{"formula": "cubic Ca₃Ni₄Cu₄", "sg": "I4̄3m, #217", "xc": "r²SCAN", "permittivity at 633 nm (ε1)": -6.5, "permittivity at 633 nm (ε2)": 16}
{"formula": "rhombohedral Cr₂RhC", "sg": "R3m, #160", "xc": "r²SCAN", "permittivity at 633 nm (ε1)": -11, "permittivity at 633 nm (ε2)": 34}